Calculated properties

Task: estimate the r²SCAN result for TiO2 in P21/m.
Answer: magnetic moment 0.00 μB/formula unit

Task: estimate the r2SCAN+rVV10 result for monoclinic PdI2Br in Cc, No. 9.
Answer: total spin moment 0.00 μB/formula unit

Task: estimate the HSE result for trigonal lanthanum europium oxide (LaEuO3) in P3m1, No. 156.
Answer: magnetic moment 6.0 μB/formula unit

Task: estimate the optB86b-vdW result for alpha-AlCuCl4.
Answer: total magnetic moment 0.00 μB/formula unit

Task: estimate the WC result for monoclinic calcium copper fluoride (CaCuF4) in P21/c, No. 14 (remark: another spin order may be lower).
Answer: magnetic moment 1.00 μB per formula unit

Task: estimate the r²SCAN result for Sr3B2S6 in C2/c.
Answer: total magnetic moment 0.00 μB/formula unit

Q: What does r²SCAN give for rhombohedral Sc2MgHf intermetallic in R-3m, No. 166 (remark: the magnetic order is undecided)?
A: The net magnetic moment per formula unit is 0.00 μB.

Q: What does GGA-PBE give for fluorite-type CrH2 (remark: not the ground state)?
A: The total magnetic moment is 0.88 μB/formula unit.

Task: estimate the LAK result for rock-salt CeN.
Answer: magnetic moment 0.89 μB per formula unit

Task: estimate the r²SCAN result for trigonal barium lanthanum oxide (BaLaO2) in P-3m1, No. 164 (remark: the magnetic order is undecided).
Answer: magnetic moment per formula unit 0.01 μB

Task: estimate the r²SCAN result for tetragonal BaCsIF2 in I4mm, No. 107.
Answer: net magnetic moment per formula unit 0.00 μB

Q: What does PBE+U give for EuCa2Ge3O9 in P-1 (remark: another spin order may be lower)?
A: The net moment is 7.01 μB/formula unit.